1. W₃Al (Pm3̄n, no. 223): r2SCAN meta-GGA plasma energy ħω_p 4.64 eV, rms band velocity at the Fermi level 5.72 ×10⁵ m/s, λ × ρ0 13.3 ×10⁻¹⁶ Ω m²
2. TiTeSe (C2/m, no. 12): r²SCAN+rVV10 plasma energy ħω_p 1.83 eV, rms band velocity at the Fermi level 3.53 ×10⁵ m/s, λ × ρ0 57.3 ×10⁻¹⁶ Ω m², ωp,min 0.75 eV, plasma frequency along the direction where it is highest 2.23 eV, product of bulk resistivity and mean free path (ρ0λ) along the optimal axis 40.1 ×10⁻¹⁶ Ω m²
3. Mg3Pd (P63cm): r2SCAN meta-GGA plasma energy ħω_p 5.35 eV, rms band velocity at the Fermi level 7.03 ×10⁵ m/s, λ × ρ0 13.1 ×10⁻¹⁶ Ω m², ωp,min 5.29 eV, plasma frequency along the direction where it is highest 5.48 eV, product of bulk resistivity and mean free path (ρ0λ) along the optimal axis 11.9 ×10⁻¹⁶ Ω m²
4. Lu₆Ni₂Sn (Immm, no. 71): r2SCAN meta-GGA plasma energy ħω_p 1.49 eV, rms band velocity at the Fermi level 1.79 ×10⁵ m/s, λ × ρ0 44.6 ×10⁻¹⁶ Ω m², ωp,min 1.36 eV, plasma frequency along the direction where it is highest 1.63 eV, product of bulk resistivity and mean free path (ρ0λ) along the optimal axis 40.5 ×10⁻¹⁶ Ω m²
5. Ni₅CuZn₆ (Cmmm, no. 65): r2SCAN meta-GGA plasma energy ħω_p 6.02 eV, rms band velocity at the Fermi level 5.79 ×10⁵ m/s, λ × ρ0 8.67 ×10⁻¹⁶ Ω m², ωp,min 5.07 eV, plasma frequency along the direction where it is highest 6.59 eV, product of bulk resistivity and mean free path (ρ0λ) along the optimal axis 7.31 ×10⁻¹⁶ Ω m²
6. TaSbSe₄ (C2/m, no. 12): r²SCAN+rVV10 plasma energy ħω_p 1.91 eV, rms band velocity at the Fermi level 4.41 ×10⁵ m/s, λ × ρ0 63.5 ×10⁻¹⁶ Ω m², ωp,min 0.68 eV, plasma frequency along the direction where it is highest 2.79 eV, product of bulk resistivity and mean free path (ρ0λ) along the optimal axis 29.8 ×10⁻¹⁶ Ω m²
7. Ca₃Rh₃Zn (Cmcm, no. 63): r2SCAN meta-GGA plasma energy ħω_p 2.67 eV, rms band velocity at the Fermi level 4.16 ×10⁵ m/s, λ × ρ0 31.2 ×10⁻¹⁶ Ω m², ωp,min 1.82 eV, plasma frequency along the direction where it is highest 3.13 eV, product of bulk resistivity and mean free path (ρ0λ) along the optimal axis 22.0 ×10⁻¹⁶ Ω m²
8. Sc₂PtSi₃ (Fmmm, no. 69): r2SCAN meta-GGA plasma energy ħω_p 3.27 eV, rms band velocity at the Fermi level 3.87 ×10⁵ m/s, λ × ρ0 18.8 ×10⁻¹⁶ Ω m², ωp,min 2.65 eV, plasma frequency along the direction where it is highest 3.58 eV, product of bulk resistivity and mean free path (ρ0λ) along the optimal axis 16.2 ×10⁻¹⁶ Ω m²
9. La2RhPd2 (Amm2): r2SCAN meta-GGA plasma energy ħω_p 3.76 eV, rms band velocity at the Fermi level 5.00 ×10⁵ m/s, λ × ρ0 18.5 ×10⁻¹⁶ Ω m², ωp,min 3.29 eV, plasma frequency along the direction where it is highest 4.02 eV, product of bulk resistivity and mean free path (ρ0λ) along the optimal axis 15.7 ×10⁻¹⁶ Ω m²
10. SrCa₂Mg (P4/mmm, no. 123): r2SCAN meta-GGA plasma energy ħω_p 4.24 eV, rms band velocity at the Fermi level 5.05 ×10⁵ m/s, λ × ρ0 15.1 ×10⁻¹⁶ Ω m², ωp,min 4.17 eV, plasma frequency along the direction where it is highest 4.40 eV, product of bulk resistivity and mean free path (ρ0λ) along the optimal axis 13.6 ×10⁻¹⁶ Ω m²
11. WRh3 (Pmmn): r2SCAN meta-GGA plasma energy ħω_p 3.97 eV, rms band velocity at the Fermi level 3.11 ×10⁵ m/s, λ × ρ0 10.8 ×10⁻¹⁶ Ω m², ωp,min 3.76 eV, plasma frequency along the direction where it is highest 4.25 eV, product of bulk resistivity and mean free path (ρ0λ) along the optimal axis 9.94 ×10⁻¹⁶ Ω m²
12. SrPdIn3 (I4mm): r2SCAN meta-GGA plasma energy ħω_p 5.61 eV, rms band velocity at the Fermi level 8.47 ×10⁵ m/s, λ × ρ0 13.6 ×10⁻¹⁶ Ω m², ωp,min 5.37 eV, plasma frequency along the direction where it is highest 5.73 eV, product of bulk resistivity and mean free path (ρ0λ) along the optimal axis 12.6 ×10⁻¹⁶ Ω m²